Q: What does r2SCAN with spin–orbit coupling give for free holes in tetragonal ordered Ba0.8Sr0.2O (I4/m)?
A: The 300 K Seebeck coefficient when doped to 1e+18 carriers per cubic centimeter is 614 uV/K, the 300 K Seebeck coefficient when doped to 1e+19 carriers per cubic centimeter is 417 uV/K, the 300 K Seebeck coefficient when doped to 1e+20 carriers per cubic centimeter is 232 uV/K and the 300 K Seebeck coefficient when doped to 1e+21 carriers per cubic centimeter is 100 uV/K.